According to r²SCAN+SOC, SrIrCuZn (R3m) has a conventional cell volume (hexagonal axes) of 255.3 Å³ and a number of formula units Z of 3.
According to TPSS, KIn₃ (Fm-3m, cubic) has a conventional cell volume (16 atoms) of 458.1 Å³ and a volume per atom of 28.63 Å³.
According to Stillinger-Weber (force field), Hg₃S₂Se (Cc, monoclinic) has a conventional cell volume (Z = 4) of 626.0 Å³.
According to r²SCAN+rVV10, Co₂GaTaS₆ (P3m1, trigonal) has a conventional cell volume (40 atoms) of 681.6 Å³.